Computed values

## CaZnF4 (I4_1/a)
r²SCAN results
r2SCAN high-frequency relative permittivity: 2.27